DFT results

* BaHSBr [P63mc], on the lattice of BaHSI: DFT-HSE06 theoretical band gap 4.9 eV
* Li2YAcTe4 [P2/m]: DFT-HSE06 theoretical band gap 1.7 eV
* GaAl₂Te₃ [C2/m, No. 12]: DD-r2SCANH with spin-orbit coupling theoretical band gap 2.4 eV
* Na₂Bi₅AuO₁₁ [P4/mbm, No. 127]: DFT-HSE06 theoretical band gap 2.0 eV